Calculated properties

rhombohedral Ru4TaV3 (space group R-3m) by r2SCAN+SOC → orbital contribution to the Ta magnetic moment with spins oriented along the c axis -0.003 μB, orbital moment of Ta for a-axis magnetisation -0.006 μB
trigonal diphosphorus triselenide (space group P-3m1) by MACE-MPA-0+D3(BJ) (machine-learned potential) → heat of formation 0.1 eV atom⁻¹